First-principles data

Crystal & Space group & Theory & Unit cell volume (Z = 2) [Å³] \\
\hline
Sr$_{4}$ZnO$_{5}$ & #87 & GGA-PBEsol & 309.6 \\